YAl3N4 [Cm], Mg incorporated on the Y sublattice (MgY) by DD-RSH-CAM => ZPL energy for electron capture by the 0 charge state 2.80 eV, Franck–Condon relaxation energy on electron trapping by the 0 charge state 0.88 eV, average phonon energy ⟨ħω⟩ for electron trapping at a defect of charge 0 67 meV, lower-bound estimate of the Huang–Rhys parameter S for electron trapping in charge state 0 13.0, classical CC-diagram barrier to nonradiative electron trapping by a defect of charge 0 1.06 eV, vertical emission energy for radiative electron capture by the 0 state 1.93 eV
Ba2CaC6O6N6 [R-3], Li incorporated on the Ca sublattice (LiCa) by r2SCAN with HSE06 band edges (remark: further charges may be stable) => ZPL energy for electron capture by the 0 charge state 4.88 eV, Franck–Condon relaxation energy on electron trapping by the 0 charge state 1.14 eV, average phonon energy ⟨ħω⟩ for electron trapping at a defect of charge 0 114 meV, classical CC-diagram barrier to nonradiative electron trapping by a defect of charge 0 3.04 eV, vertical emission energy for radiative electron capture by the 0 state 3.73 eV, PL band width W(300 K) for electron capture by the 0 state 0.86 eV
ZrO2 [Pca21], P on O's site, site 4a at 0.13 0.43 0.36 by r2SCAN with HSE06 band edges (remark: further charges may be stable) => ZPL energy for hole capture by the -1 charge state 3.09 eV, mean phonon energy of the q → q + 1 hole-capture transition with q = -1 59 meV, luminescence band maximum for radiative capture of a hole by the defect with charge -1 2.19 eV
Sm2CoScO6 [P2_1/c], N incorporated on the O sublattice (NO), reduced coordinates (0.14, 0.21, 0.45), position 4e by r2SCAN with HSE06 band edges => ZPL energy for hole capture by the -1 charge state 2.31 eV, luminescence band maximum for radiative capture of a hole by the defect with charge -1 1.71 eV
β-RbNdMo2O8, Mg incorporated on the Nd sublattice (MgNd) by r2SCAN with HSE06 band edges => ZPL energy for electron capture by the 0 charge state 3.56 eV, Franck–Condon relaxation energy on electron trapping by the 0 charge state 1.69 eV, average phonon energy ⟨ħω⟩ for electron trapping at a defect of charge 0 58 meV, classical CC-diagram barrier to nonradiative electron trapping by a defect of charge 0 0.52 eV, vertical emission energy for radiative electron capture by the 0 state 1.87 eV, PL band width W(300 K) for electron capture by the 0 state 0.82 eV
La2Cu2O2TeS [P4mm], Mn on Cu's site by r2SCAN with HSE06 band edges => ZPL energy for hole capture by the 0 charge state 1.59 eV, reorganisation energy λ for hole capture by a centre of charge 0 0.31 eV, mean phonon energy of the q → q + 1 hole-capture transition with q = 0 27 meV, luminescence band maximum for radiative capture of a hole by the defect with charge 0 1.28 eV
scheelite-type SrMoO4 [I41/a], La on Sr's site by r2SCAN with HSE06 band edges (remark: further charges may be stable) => ZPL energy for hole capture by the 0 charge state 4.01 eV, reorganisation energy λ for hole capture by a centre of charge 0 0.96 eV, mean phonon energy of the q → q + 1 hole-capture transition with q = 0 82 meV, HR factor S, lower limit (h⁺ capture, charge state 0) 11.6, ΔEb (classical, nonradiative hole capture, q = 0) 2.44 eV, luminescence band maximum for radiative capture of a hole by the defect with charge 0 3.05 eV
Na2Ga2GeO6 [C2/m], Ga-on-Na antisite defect (GaNa) by r2SCAN with HSE06 band edges (remark: further charges may be stable) => ZPL energy for hole capture by the 0 charge state 3.05 eV, reorganisation energy λ for hole capture by a centre of charge 0 1.18 eV, mean phonon energy of the q → q + 1 hole-capture transition with q = 0 57 meV, HR factor S, lower limit (h⁺ capture, charge state 0) 20.5, ΔEb (classical, nonradiative hole capture, q = 0) 0.75 eV, luminescence band maximum for radiative capture of a hole by the defect with charge 0 1.88 eV
MgCdZn2Se4 [I-42m], Cd vacancy defect (VCd) by r2SCAN+rVV10 with HSE06 band edges (remark: further charges may be stable) => ZPL energy for electron capture by the -1 charge state 1.16 eV, Franck–Condon relaxation energy on electron trapping by the -1 charge state 0.51 eV, average phonon energy ⟨ħω⟩ for electron trapping at a defect of charge -1 21 meV, lower-bound estimate of the Huang–Rhys parameter S for electron trapping in charge state -1 24.4, classical CC-diagram barrier to nonradiative electron trapping by a defect of charge -1 0.21 eV, vertical emission energy for radiative electron capture by the -1 state 0.65 eV
orthorhombic trizirconium tetranitride, N vacancy defect (VN), direct coordinates 0.01 0.25 0.77, Wyckoff symbol 4c by r2SCAN with HSE06 band edges (remark: further charges may be stable) => ZPL energy for hole capture by the +2 charge state 1.18 eV, reorganisation energy λ for hole capture by a centre of charge +2 0.45 eV, mean phonon energy of the q → q + 1 hole-capture transition with q = +2 50 meV, HR factor S, lower limit (h⁺ capture, charge state +2) 9.0, ΔEb (classical, nonradiative hole capture, q = +2) 0.29 eV, luminescence band maximum for radiative capture of a hole by the defect with charge +2 0.72 eV
HfTiO4 [P2/c], F on O's site, site 4g at 0.24 0.08 0.59 by r2SCAN with HSE06 band edges (remark: further charges may be stable) => ZPL energy for hole capture by the 0 charge state 3.86 eV, reorganisation energy λ for hole capture by a centre of charge 0 0.83 eV, mean phonon energy of the q → q + 1 hole-capture transition with q = 0 74 meV, HR factor S, lower limit (h⁺ capture, charge state 0) 11.3, ΔEb (classical, nonradiative hole capture, q = 0) 2.76 eV, luminescence band maximum for radiative capture of a hole by the defect with charge 0 3.03 eV
barium pentatitanate [P2_1/c], C incorporated on the O sublattice (CO), reduced coordinates (0.21, 0.57, 0.67), position 4e by r2SCAN with HSE06 band edges (remark: further charges may be stable) => ZPL energy for hole capture by the -2 charge state 3.21 eV, reorganisation energy λ for hole capture by a centre of charge -2 0.79 eV, mean phonon energy of the q → q + 1 hole-capture transition with q = -2 73 meV, HR factor S, lower limit (h⁺ capture, charge state -2) 10.8, ΔEb (classical, nonradiative hole capture, q = -2) 1.84 eV, luminescence band maximum for radiative capture of a hole by the defect with charge -2 2.42 eV
lanthanum(III) selenite [Pnma], C incorporated on the O sublattice (CO), Wyckoff 8d, x = 0.06, y = 0.66, z = 0.76 by r2SCAN with HSE06 band edges (remark: further charges may be stable) => ZPL energy for electron capture by the +1 charge state 2.85 eV, Franck–Condon relaxation energy on electron trapping by the +1 charge state 0.98 eV, average phonon energy ⟨ħω⟩ for electron trapping at a defect of charge +1 68 meV, classical CC-diagram barrier to nonradiative electron trapping by a defect of charge +1 0.90 eV, vertical emission energy for radiative electron capture by the +1 state 1.87 eV, PL band width W(300 K) for electron capture by the +1 state 0.65 eV
SrLaInO4 [Pca2_1], Mg incorporated on the In sublattice (MgIn) by r2SCAN with HSE06 band edges (remark: further charges may be stable) => ZPL energy for electron capture by the 0 charge state 3.35 eV, Franck–Condon relaxation energy on electron trapping by the 0 charge state 1.20 eV, average phonon energy ⟨ħω⟩ for electron trapping at a defect of charge 0 47 meV, lower-bound estimate of the Huang–Rhys parameter S for electron trapping in charge state 0 25.3, classical CC-diagram barrier to nonradiative electron trapping by a defect of charge 0 0.97 eV, vertical emission energy for radiative electron capture by the 0 state 2.16 eV
Mg3CdTe4 [P-4m2], Mg vacancy, site 2f at 0.5 0.5 0.25 by r2SCAN+rVV10 with HSE06 band edges => ZPL energy for electron capture by the -1 charge state 1.43 eV, Franck–Condon relaxation energy on electron trapping by the -1 charge state 0.46 eV, average phonon energy ⟨ħω⟩ for electron trapping at a defect of charge -1 16 meV, lower-bound estimate of the Huang–Rhys parameter S for electron trapping in charge state -1 28.3, classical CC-diagram barrier to nonradiative electron trapping by a defect of charge -1 0.51 eV, vertical emission energy for radiative electron capture by the -1 state 0.97 eV
ordered Mg0.5Cd0.5O [Cm], O self-interstitial (O(i)) by r2SCAN with HSE06 band edges => ZPL energy for electron capture by the +1 charge state 1.71 eV, Franck–Condon relaxation energy on electron trapping by the +1 charge state 1.26 eV
diamond (carbon), substitutional In dopant (InC) by hybrid DFT (HSE06) => ZPL energy for electron capture by the 0 charge state 3.68 eV, average phonon energy ⟨ħω⟩ for electron trapping at a defect of charge 0 136 meV
ZrP2S6 [P4_2/m], S vacancy defect (VS), Wyckoff 4j, x = 0.18, y = 0.84, z = 0 by r2SCAN with HSE06 band edges (remark: From another starting structure this defect rearranged the whole cell, so a lower form exists, its energies are upper limits, and its levels may be wrong) => ZPL energy for electron capture by the +1 charge state 2.10 eV, Franck–Condon relaxation energy on electron trapping by the +1 charge state 0.71 eV, average phonon energy ⟨ħω⟩ for electron trapping at a defect of charge +1 38 meV, lower-bound estimate of the Huang–Rhys parameter S for electron trapping in charge state +1 18.9, classical CC-diagram barrier to nonradiative electron trapping by a defect of charge +1 0.67 eV, vertical emission energy for radiative electron capture by the +1 state 1.39 eV
anatase (titanium(IV) oxide), O self-interstitial (O(i)) by DD-RSH-CAM (remark: further charges may be stable) => ZPL energy for electron capture by the +3 charge state 3.15 eV, Franck–Condon relaxation energy on electron trapping by the +3 charge state 1.42 eV, average phonon energy ⟨ħω⟩ for electron trapping at a defect of charge +3 102 meV, lower-bound estimate of the Huang–Rhys parameter S for electron trapping in charge state +3 14.0, classical CC-diagram barrier to nonradiative electron trapping by a defect of charge +3 0.52 eV, vertical emission energy for radiative electron capture by the +3 state 1.72 eV
IGZO [R3m], Ba incorporated on the In sublattice (BaIn) by r2SCAN with HSE06 band edges (remark: further charges may be stable) => ZPL energy for electron capture by the 0 charge state 2.28 eV, Franck–Condon relaxation energy on electron trapping by the 0 charge state 0.73 eV, average phonon energy ⟨ħω⟩ for electron trapping at a defect of charge 0 47 meV, lower-bound estimate of the Huang–Rhys parameter S for electron trapping in charge state 0 15.8, classical CC-diagram barrier to nonradiative electron trapping by a defect of charge 0 0.82 eV, vertical emission energy for radiative electron capture by the 0 state 1.55 eV
BaAgSb [P6_3/mmc], Mn incorporated on the Ag sublattice (MnAg) by r2SCAN+rVV10 with HSE06 band edges => ZPL energy for electron capture by the +1 charge state 0.30 eV, Franck–Condon relaxation energy on electron trapping by the +1 charge state 0.14 eV, average phonon energy ⟨ħω⟩ for electron trapping at a defect of charge +1 14 meV, lower-bound estimate of the Huang–Rhys parameter S for electron trapping in charge state +1 10.7, classical CC-diagram barrier to nonradiative electron trapping by a defect of charge +1 0.04 eV
RbSbS2 [P-1], F on S's site, site 2i at 0.33 0.98 0.37 by r2SCAN+rVV10 with HSE06 band edges => ZPL energy for hole capture by the -1 charge state 1.46 eV, reorganisation energy λ for hole capture by a centre of charge -1 0.51 eV, mean phonon energy of the q → q + 1 hole-capture transition with q = -1 21 meV, HR factor S, lower limit (h⁺ capture, charge state -1) 24.6, ΔEb (classical, nonradiative hole capture, q = -1) 0.45 eV, luminescence band maximum for radiative capture of a hole by the defect with charge -1 0.95 eV
chalcopyrite-type zinc silicon diphosphide, P-on-Si antisite defect (PSi) by r2SCAN with HSE06 band edges => ZPL energy for hole capture by the 0 charge state 1.72 eV, reorganisation energy λ for hole capture by a centre of charge 0 0.22 eV, mean phonon energy of the q → q + 1 hole-capture transition with q = 0 38 meV, HR factor S, lower limit (h⁺ capture, charge state 0) 5.9, ΔEb (classical, nonradiative hole capture, q = 0) 2.53 eV, luminescence band maximum for radiative capture of a hole by the defect with charge 0 1.50 eV
strontium thioaluminate [Fddd], Al vacancy defect (VAl), 32h position, fractional coordinates 0.08, 0.3, 0.25 by r2SCAN with HSE06 band edges (remark: further charges may be stable) => ZPL energy for electron capture by the -2 charge state 1.85 eV, Franck–Condon relaxation energy on electron trapping by the -2 charge state 0.80 eV, average phonon energy ⟨ħω⟩ for electron trapping at a defect of charge -2 34 meV, lower-bound estimate of the Huang–Rhys parameter S for electron trapping in charge state -2 23.8, classical CC-diagram barrier to nonradiative electron trapping by a defect of charge -2 0.34 eV, vertical emission energy for radiative electron capture by the -2 state 1.04 eV
tungsten(IV) sulfide [P-6m2], Cl incorporated on the S sublattice (ClS), 2h site at (1/3, 2/3, 0.08) by r2SCAN+rVV10 with HSE06 band edges => ZPL energy for hole capture by the 0 charge state 1.16 eV, reorganisation energy λ for hole capture by a centre of charge 0 0.34 eV, mean phonon energy of the q → q + 1 hole-capture transition with q = 0 24 meV, HR factor S, lower limit (h⁺ capture, charge state 0) 14.2, ΔEb (classical, nonradiative hole capture, q = 0) 0.50 eV, luminescence band maximum for radiative capture of a hole by the defect with charge 0 0.82 eV
InAl2As3 [Cc], As self-interstitial (As(i)) by r2SCAN+rVV10 with HSE06 band edges (remark: further charges may be stable) => ZPL energy for electron capture by the 0 charge state 1.18 eV, Franck–Condon relaxation energy on electron trapping by the 0 charge state 0.54 eV, vertical emission energy for radiative electron capture by the 0 state 0.64 eV, PL band width W(300 K) for electron capture by the 0 state 0.40 eV
tetragonal silver gallium disulfide, S-on-Ga antisite defect (SGa) by hybrid DFT (HSE06) => ZPL energy for electron capture by the 0 charge state 1.25 eV, Franck–Condon relaxation energy on electron trapping by the 0 charge state 0.37 eV, average phonon energy ⟨ħω⟩ for electron trapping at a defect of charge 0 31 meV, lower-bound estimate of the Huang–Rhys parameter S for electron trapping in charge state 0 12.0, classical CC-diagram barrier to nonradiative electron trapping by a defect of charge 0 0.53 eV, vertical emission energy for radiative electron capture by the 0 state 0.88 eV
CuAu-ordered copper indium disulfide, vanadium incorporated on the Cu sublattice by r2SCAN with HSE06 band edges (remark: further charges may be stable) => ZPL energy for hole capture by the +1 charge state 0.60 eV, reorganisation energy λ for hole capture by a centre of charge +1 0.29 eV, mean phonon energy of the q → q + 1 hole-capture transition with q = +1 27 meV, HR factor S, lower limit (h⁺ capture, charge state +1) 10.8, ΔEb (classical, nonradiative hole capture, q = +1) 0.08 eV, luminescence band maximum for radiative capture of a hole by the defect with charge +1 0.31 eV
CuAu-ordered In0.5Al0.5As [P-4m2], Al vacancy defect (VAl) by r2SCAN+rVV10 with HSE06 band edges (remark: further charges may be stable) => ZPL energy for hole capture by the 0 charge state 0.94 eV, reorganisation energy λ for hole capture by a centre of charge 0 0.27 eV, luminescence band maximum for radiative capture of a hole by the defect with charge 0 0.67 eV, free-to-bound emission linewidth at room temperature (hole capture in charge state 0) 0.29 eV
Mg3ZnO4 [Pm-3m], interstitial O by r2SCAN with HSE06 band edges (remark: further charges may be stable) => ZPL energy for hole capture by the -2 charge state 3.66 eV, reorganisation energy λ for hole capture by a centre of charge -2 1.88 eV, mean phonon energy of the q → q + 1 hole-capture transition with q = -2 40 meV, HR factor S, lower limit (h⁺ capture, charge state -2) 46.8, ΔEb (classical, nonradiative hole capture, q = -2) 0.42 eV, luminescence band maximum for radiative capture of a hole by the defect with charge -2 1.77 eV
BaSb2Se4 [P2_1/c], Co incorporated on the Sb sublattice (CoSb), reduced coordinates (0.4, 0.03, 0.59), position 4e by r2SCAN+rVV10 with HSE06 band edges => ZPL energy for electron capture by the 0 charge state 1.31 eV, Franck–Condon relaxation energy on electron trapping by the 0 charge state 0.62 eV, average phonon energy ⟨ħω⟩ for electron trapping at a defect of charge 0 15 meV, lower-bound estimate of the Huang–Rhys parameter S for electron trapping in charge state 0 41.4, classical CC-diagram barrier to nonradiative electron trapping by a defect of charge 0 0.19 eV, vertical emission energy for radiative electron capture by the 0 state 0.69 eV
WZ aluminium arsenide, Al vacancy defect (VAl) by r2SCAN with HSE06 band edges (remark: further charges may be stable) => ZPL energy for electron capture by the -2 charge state 0.89 eV, Franck–Condon relaxation energy on electron trapping by the -2 charge state 0.24 eV, average phonon energy ⟨ħω⟩ for electron trapping at a defect of charge -2 32 meV, lower-bound estimate of the Huang–Rhys parameter S for electron trapping in charge state -2 7.5, classical CC-diagram barrier to nonradiative electron trapping by a defect of charge -2 0.45 eV, vertical emission energy for radiative electron capture by the -2 state 0.65 eV